Calculated properties

Within DFT-LDA, monoclinic Ag<sub>2</sub>CdSiSe<sub>2</sub>Te<sub>2</sub> (No. 5) is found to have an E<sub>form</sub> of -0.19 eV/atom.
orthorhombic Zn<sub>4</sub>GaGe (zinc gallium germanide) (No. 47) was studied in r2SCAN meta-GGA, where its E<sub>form</sub> equals 0.16 eV/atom.
Within r2SCAN meta-GGA, hexagonal intermetallic Au<sub>2</sub>InSn (No. 187) (3 + 3 superlattice) is found to have an E<sub>form</sub> of -0.21 eV/atom.
Within r2SCAN meta-GGA, orthorhombic Gd<sub>3</sub>MnO<sub>7</sub> (gadolinium manganese oxide) (No. 63) is found to have an E<sub>form</sub> of -3.08 eV/atom.
Within r2SCAN meta-GGA, TiCrC2 (P63/mmc) is found to have an E<sub>form</sub> of -0.43 eV/atom.
Within r2SCAN meta-GGA, trigonal YCuZn<sub>2</sub>O<sub>4</sub> (yttrium copper zinc oxide) (No. 164) is found to have an E<sub>form</sub> of -2.08 eV/atom.
ZnSiAsP (P-4) (2 + 2 superlattice) was studied in GGA-PBEsol, where its E<sub>form</sub> equals -0.23 eV/atom.
Within SevenNet-l3i5 (machine-learned potential), hexagonal intermetallic Mo<sub>2</sub>Ru<sub>3</sub>Ni (No. 187) is found to have an E<sub>form</sub> of 0.11 eV/atom.
Within r2SCAN+D3(BJ), tetragonal intermetallic ZrAl (No. 123) is found to have an E<sub>form</sub> of -0.50 eV/atom. Experimentally, ZrAl (Cmcm) has a formation enthalpy of -85 kJ/mol.
cubic Hf<sub>3</sub>InN (hafnium indium nitride) (No. 221) was studied in r2SCAN+rVV10, where its E<sub>form</sub> equals -0.84 eV/atom.
Within r2SCAN meta-GGA, tetragonal Hf<sub>2</sub>CuSi<sub>2</sub> (hafnium copper silicide) (No. 127) is found to have an E<sub>form</sub> of -0.62 eV/atom.
Within PET-MAD-S 1.6 (machine-learned potential), trigonal intermetallic TiIrAl<sub>3</sub> (No. 156) is found to have an E<sub>form</sub> of -0.53 eV/atom.
Within r2SCAN+rVV10, monoclinic TlSbBr<sub>4</sub> (No. 15) is found to have an E<sub>form</sub> of -0.75 eV/atom.
rhombohedral PaPuO<sub>4</sub> (protactinium plutonium oxide) (No. 166) was studied in r2SCAN+U, where its E<sub>form</sub> equals -3.97 eV/atom.
trigonal InGe<sub>2</sub>SbSe<sub>5</sub> (No. 156) was studied in optPBE-vdW, where its E<sub>form</sub> equals -0.30 eV/atom.
Within r2SCAN meta-GGA, orthorhombic MgVSiO<sub>4</sub> (No. 74) is found to have an E<sub>form</sub> of -2.82 eV/atom.